Simulation summary

MgMn2S4 in P2/m
functional: r²SCAN shifted to the HSE06 gap
refractive index extrapolated to infinite wavelength: 3.20
high-frequency dielectric constant: 10.2
real part of the complex refractive index at 589 nm: 3.50
birefringence in the long-wavelength limit: 0.484
Δn(589 nm): 0.957
lowest photon energy with direct absorption coefficient α_dir ≥ 1 μm⁻¹: 1.48 eV

triclinic Pu2Cl8F in P-1
functional: r²SCAN+rVV10 shifted to the HSE06 gap
refractive index extrapolated to infinite wavelength: 2.16
high-frequency dielectric constant: 4.65
real part of the complex refractive index at 589 nm: 2.55
birefringence in the long-wavelength limit: 0.400
Δn(589 nm): 0.819
lowest photon energy with direct absorption coefficient α_dir ≥ 1 μm⁻¹: 1.95 eV